DFT results

Calculations on SrCu$_{6}$Si$_{4}$ in P$\bar{6}$m2 with DFT-r2SCAN yield an unscreened plasma frequency of 4.85 eV, an rms band velocity at the Fermi level of 6.58 ×10⁵ m/s, a ρ$_{0λ}$ product of 14.6 ×10⁻¹⁶ Ω m², a lowest free-carrier plasma energy of 4.38 eV, a highest plasma frequency ω$_{p}$ in any direction of 5.67 eV and a best-axis ρλ of 11.6 ×10⁻¹⁶ Ω m². With DFT-r2SCAN, we obtain for Sc$_{2}$NiIr in P4/mmm an unscreened plasma frequency of 5.59 eV, an rms band velocity at the Fermi level of 6.48 ×10⁵ m/s, a ρ$_{0λ}$ product of 10.4 ×10⁻¹⁶ Ω m², a lowest free-carrier plasma energy of 4.72 eV, a highest plasma frequency ω$_{p}$ in any direction of 5.97 eV and a best-axis ρλ of 9.16 ×10⁻¹⁶ Ω m². With DFT-r2SCAN, we obtain for La$_{10}$Ge$_{3}$Sb$_{3}$ in P$\bar{6}$2m an unscreened plasma frequency of 2.12 eV, an rms band velocity at the Fermi level of 2.79 ×10⁵ m/s, a ρ$_{0λ}$ product of 36.6 ×10⁻¹⁶ Ω m², a lowest free-carrier plasma energy of 1.87 eV, a highest plasma frequency ω$_{p}$ in any direction of 2.54 eV and a best-axis ρλ of 29.1 ×10⁻¹⁶ Ω m². With DFT-r2SCAN, we obtain for ScZrAg in Cmcm an unscreened plasma frequency of 3.24 eV, an rms band velocity at the Fermi level of 3.01 ×10⁵ m/s, a ρ$_{0λ}$ product of 15.6 ×10⁻¹⁶ Ω m², a lowest free-carrier plasma energy of 2.53 eV, a highest plasma frequency ω$_{p}$ in any direction of 3.64 eV and a best-axis ρλ of 12.1 ×10⁻¹⁶ Ω m². Calculations on NbNiCu in Immm with DFT-r2SCAN yield an unscreened plasma frequency of 5.44 eV, an rms band velocity at the Fermi level of 4.61 ×10⁵ m/s, a ρ$_{0λ}$ product of 8.16 ×10⁻¹⁶ Ω m², a lowest free-carrier plasma energy of 5.14 eV, a highest plasma frequency ω$_{p}$ in any direction of 5.98 eV and a best-axis ρλ of 7.39 ×10⁻¹⁶ Ω m². With DFT-r2SCAN, we obtain for RuIr in Pmma an unscreened plasma frequency of 8.12 eV, an rms band velocity at the Fermi level of 6.41 ×10⁵ m/s, a ρ$_{0λ}$ product of 5.11 ×10⁻¹⁶ Ω m², a lowest free-carrier plasma energy of 7.87 eV, a highest plasma frequency ω$_{p}$ in any direction of 8.39 eV and a best-axis ρλ of 4.74 ×10⁻¹⁶ Ω m². Calculations on ZrTaZn$_{6}$ in P4/mmm with DFT-r2SCAN yield an unscreened plasma frequency of 4.21 eV, an rms band velocity at the Fermi level of 4.81 ×10⁵ m/s, a ρ$_{0λ}$ product of 14.5 ×10⁻¹⁶ Ω m², a lowest free-carrier plasma energy of 3.88 eV, a highest plasma frequency ω$_{p}$ in any direction of 4.37 eV and a best-axis ρλ of 13.3 ×10⁻¹⁶ Ω m². Calculations on LaIrPN in P4/nmm with DFT-r2SCAN yield an unscreened plasma frequency of 2.08 eV, an rms band velocity at the Fermi level of 3.56 ×10⁵ m/s, a ρ$_{0λ}$ product of 42.7 ×10⁻¹⁶ Ω m², a lowest free-carrier plasma energy of 1.68 eV, a highest plasma frequency ω$_{p}$ in any direction of 2.71 eV and a best-axis ρλ of 27.5 ×10⁻¹⁶ Ω m². With r2SCAN+U, we obtain for CrIrO4 in P2/c an unscreened plasma frequency of 1.57 eV, an rms band velocity at the Fermi level of 1.72 ×10⁵ m/s, a ρ$_{0λ}$ product of 36.9 ×10⁻¹⁶ Ω m², a lowest free-carrier plasma energy of 1.36 eV, a highest plasma frequency ω$_{p}$ in any direction of 1.88 eV and a best-axis ρλ of 27.2 ×10⁻¹⁶ Ω m². Calculations on Zr in P63/mmc with DFT-r2SCAN yield an unscreened plasma frequency of 4.75 eV, an rms band velocity at the Fermi level of 3.89 ×10⁵ m/s, a ρ$_{0λ}$ product of 8.92 ×10⁻¹⁶ Ω m², a lowest free-carrier plasma energy of 4.02 eV, a highest plasma frequency ω$_{p}$ in any direction of 5.08 eV and a best-axis ρλ of 7.71 ×10⁻¹⁶ Ω m². Calculations on Tl$_{4}$SeS$_{2}$ in Cmcm with r2SCAN+rVV10 yield an unscreened plasma frequency of 0.43 eV, an rms band velocity at the Fermi level of 3.13 ×10⁵ m/s, a ρ$_{0λ}$ product of 889 ×10⁻¹⁶ Ω m², a lowest free-carrier plasma energy of 0.36 eV, a highest plasma frequency ω$_{p}$ in any direction of 0.49 eV and a best-axis ρλ of 705 ×10⁻¹⁶ Ω m². Calculations on La$_{2}$Cu$_{4}$Ge$_{3}$As in P4mm with DFT-r2SCAN yield an unscreened plasma frequency of 3.11 eV, an rms band velocity at the Fermi level of 6.83 ×10⁵ m/s, a ρ$_{0λ}$ product of 37.6 ×10⁻¹⁶ Ω m², a lowest free-carrier plasma energy of 1.91 eV, a highest plasma frequency ω$_{p}$ in any direction of 3.57 eV and a best-axis ρλ of 30.0 ×10⁻¹⁶ Ω m². With DFT-r2SCAN, we obtain for BaNiIn4 in Pmma an unscreened plasma frequency of 3.73 eV, an rms band velocity at the Fermi level of 6.24 ×10⁵ m/s, a ρ$_{0λ}$ product of 23.4 ×10⁻¹⁶ Ω m², a lowest free-carrier plasma energy of 3.44 eV, a highest plasma frequency ω$_{p}$ in any direction of 3.97 eV and a best-axis ρλ of 21.7 ×10⁻¹⁶ Ω m². With DFT-r2SCAN, we obtain for TiTa3Co2 in Fmm2 an unscreened plasma frequency of 2.71 eV, an rms band velocity at the Fermi level of 2.31 ×10⁵ m/s, a ρ$_{0λ}$ product of 16.9 ×10⁻¹⁶ Ω m², a lowest free-carrier plasma energy of 2.62 eV, a highest plasma frequency ω$_{p}$ in any direction of 2.78 eV and a best-axis ρλ of 16.0 ×10⁻¹⁶ Ω m². Calculations on La3Pt2Au3 in Cmcm with DFT-r2SCAN yield an unscreened plasma frequency of 2.82 eV, an rms band velocity at the Fermi level of 3.92 ×10⁵ m/s, a ρ$_{0λ}$ product of 25.9 ×10⁻¹⁶ Ω m², a lowest free-carrier plasma energy of 1.81 eV, a highest plasma frequency ω$_{p}$ in any direction of 3.53 eV and a best-axis ρλ of 17.7 ×10⁻¹⁶ Ω m². With DFT-r2SCAN, we obtain for GaV$_{2}$S$_{4}$ in Imm2 an unscreened plasma frequency of 0.66 eV, an rms band velocity at the Fermi level of 1.30 ×10⁵ m/s, a ρ$_{0λ}$ product of 168 ×10⁻¹⁶ Ω m², a lowest free-carrier plasma energy of 0.55 eV, a highest plasma frequency ω$_{p}$ in any direction of 0.83 eV and a best-axis ρλ of 117 ×10⁻¹⁶ Ω m².